YWN2 (space group Pnma)
functional: Boltzmann equation in r²SCAN
remark: without scattering by electrons; metallic, and in good metals electrons carry most of the heat; the lattice part leaves out scattering by electrons, so may be too high
ratio of the lattice thermal conductivity in r2SCAN at 300 K in the best direction to that in the worst: 2.04
lattice thermal conductivity in r2SCAN at 300 K in the worst direction: 16.97 W/(m K)
mean lattice thermal conductivity at 300 K by the Boltzmann equation in r2SCAN: 23.14 W/(m K)